Simulation summary

crystal & space group & case & theory & result \\
\hline
Cu6TaNbS8 & P-4m2 & at 300 K & DFT (r2SCAN) & lattice thermal conductivity (a) 4.0 W/(m K); lattice thermal conductivity (b) 4.0 W/(m K); lattice thermal conductivity (c) 4.1 W/(m K) \\
HgNa$_4$P$_2$ & R$\bar{3}$m, No. 166 & - & DFT (r2SCAN) & hole mass (harmonic mean over directions) 0.829 m_e \\